Calculated properties

compound  symmetry  theory  remark  result
cubic FeLuBa₂O₆  Fm3̄m, no. 225  r²SCAN+U  -  energy above the convex hull 6 meV atom⁻¹; density ρ 7.42 g/cm^3
FrK3Te2  Pmc21  r²SCAN+rVV10  -  energy above the convex hull 12 meV atom⁻¹; density ρ 3.82 g/cm^3; formation energy with SOC -1.204 eV atom⁻¹
monoclinic AuIrBa₃  P2₁/m, no. 11  r2SCAN meta-GGA  -  energy above the convex hull 47 meV atom⁻¹; E_coh 3.76 eV atom⁻¹; density ρ 7.21 g/cm^3; formation energy with SOC -0.427 eV atom⁻¹
C12H15FN2O4  C2  r²SCAN+rVV10  -  energy above the convex hull 212 meV atom⁻¹; E_coh 4.77 eV atom⁻¹; density ρ 1.61 g/cm^3
trigonal HfInNaF₆  P3̄1c, no. 163  r2SCAN meta-GGA  -  energy above the convex hull 68 meV atom⁻¹; E_coh 5.00 eV atom⁻¹; density ρ 4.32 g/cm^3; formation energy with SOC -3.318 eV atom⁻¹
monoclinic ThMgRb₂Te₄  P2/m, no. 10  r²SCAN+rVV10  -  energy above the convex hull 32 meV atom⁻¹; E_coh 3.80 eV atom⁻¹; density ρ 5.26 g/cm^3; formation energy with SOC -1.318 eV atom⁻¹
monoclinic UCa₂Tl₃Te₆  C2/m, no. 12  r²SCAN+rVV10  -  energy above the convex hull 8 meV atom⁻¹; E_coh 3.74 eV atom⁻¹; density ρ 6.79 g/cm^3; formation energy with SOC -1.009 eV atom⁻¹
rhombohedral Co₂Ra₂FrF₉  R3m, no. 160  r²SCAN+U  -  energy above the convex hull 7 meV atom⁻¹; density ρ 7.07 g/cm^3; formation energy with SOC -3.196 eV atom⁻¹
monoclinic W₂TmErN₆  C2/c, no. 15  r2SCAN meta-GGA  4f levels left out  energy above the convex hull 0.0 meV atom⁻¹; density ρ 8.84 g/cm^3; formation energy with SOC -1.221 eV atom⁻¹
YB3O6  Ibam  r2SCAN meta-GGA  -  energy above the convex hull 0.0 meV atom⁻¹; E_coh 6.94 eV atom⁻¹; density ρ 3.69 g/cm^3
monoclinic C₁₄H₂₀Cl₂N₂Na₂O₇S₂  C2, no. 5  r²SCAN+rVV10  -  energy above the convex hull 270 meV atom⁻¹; E_coh 4.42 eV atom⁻¹; density ρ 1.72 g/cm^3
trigonal PuTlNaF₆  P3̄1c, no. 163  r2SCAN meta-GGA  -  energy above the convex hull 82 meV atom⁻¹; E_coh 4.52 eV atom⁻¹; density ρ 5.44 g/cm^3; formation energy with SOC -3.213 eV atom⁻¹